{"formula": "Cd2Ge2Sb3P", "sg": "No. 5", "case": "(111) surface", "xc": "r2SCAN+rVV10", "surface formation energy [J m-2]": 0.6}
{"formula": "Ti2HfN3", "sg": "No. 194", "case": "(10-12) surface", "xc": "r²SCAN", "surface formation energy [J m-2]": 2.2}
{"formula": "TaCu6O8", "sg": "No. 97", "case": "(101) surface", "xc": "r²SCAN", "surface formation energy [J m-2]": 0.6}
{"formula": "Y5GeS4", "sg": "I4/m", "case": "(001) surface", "xc": "PBEsol", "surface formation energy [J m-2]": 0.7}
{"formula": "CoLaGe", "sg": "No. 129", "case": "(001) surface", "xc": "PBEsol", "surface formation energy [J m-2]": 0.5}
{"formula": "CrMoTa4", "sg": "No. 123", "case": "(110) surface, 8.9 Å film", "xc": "PBEsol", "surface formation energy [J m-2]": 2.8}
{"formula": "Nb3Ta2Zr", "sg": "No. 123", "case": "(110) surface, 9.3 Å film", "xc": "PBEsol", "surface formation energy [J m-2]": 2.2}
{"formula": "PtCo5Mn6", "sg": "No. 71", "case": "(001) surface, 6.1 Å film", "xc": "r²SCAN", "surface formation energy [J m-2]": 2.4}
{"formula": "Zn4Sb2Te3", "sg": "No. 141", "case": "(101) surface", "xc": "r2SCAN+rVV10", "surface formation energy [J m-2]": 0.5}
{"formula": "LiIn5S8", "sg": "F-43m", "case": "(100) surface", "xc": "r²SCAN", "surface formation energy [J m-2]": 0.4}
{"formula": "TeSe", "sg": "No. 139", "case": "(112) surface, TeSe-terminated, with TeSe beneath", "xc": "r2SCAN+rVV10", "surface formation energy [J m-2]": 0.3}
{"formula": "GaInPd2Ca", "sg": "No. 129", "case": "(100) surface, 8.7 Å film", "xc": "HSE06", "remark": "doubtful: it includes the strain energy of another functional's geometry", "surface formation energy [J m-2]": 0.9}
{"formula": "Cu2LiSe2", "sg": "No. 113", "case": "(111) surface", "xc": "r²SCAN", "surface formation energy [J m-2]": 0.4}
{"formula": "monoclinic WO3", "sg": "P21/c", "case": "(010) surface", "xc": "r²SCAN", "surface formation energy [J m-2]": 1.1}
{"formula": "Zn8Ta", "sg": "No. 139", "case": "(100) surface, 4.1 Å film", "xc": "r²SCAN", "surface formation energy [J m-2]": 1.2}
{"formula": "InPt2Pd2", "sg": "No. 15", "case": "(11-1) surface", "xc": "r²SCAN", "surface formation energy [J m-2]": 1.5}
{"formula": "Cd2YbSb2", "sg": "No. 164", "case": "(11-21) surface, Cd-terminated, with Sb beneath", "xc": "r2SCAN+rVV10", "surface formation energy [J m-2]": 0.8}
{"formula": "Pt3Pd5", "sg": "No. 166", "case": "(20-25) surface", "xc": "r²SCAN", "surface formation energy [J m-2]": 1.9}
{"formula": "AuCu7", "sg": "No. 225", "case": "(111) surface", "xc": "r2SCAN+rVV10", "surface formation energy [J m-2]": 1.7}
{"formula": "Ti3MoGa2", "sg": "P4/mmm", "case": "(110) surface, 9.0 Å film", "xc": "HSE06", "remark": "doubtful: it includes the strain energy of another functional's geometry", "surface formation energy [J m-2]": 2.1}
{"formula": "half-Heusler IrHfSb", "case": "(100) surface", "xc": "r²SCAN", "surface formation energy [J m-2]": 2.0}
{"formula": "BaGa2Ge2", "sg": "I4/mmm", "case": "(100) surface, 8.9 Å film", "xc": "HSE12s", "remark": "doubtful: it includes the strain energy of another functional's geometry", "surface formation energy [J m-2]": 0.5}
{"formula": "Cs2SH2Se", "sg": "No. 84", "case": "(112) surface", "xc": "r2SCAN+rVV10", "surface formation energy [J m-2]": 0.3}
{"formula": "SrLi3N3", "sg": "No. 1", "case": "(001) surface", "xc": "r²SCAN", "surface formation energy [J m-2]": 0.6}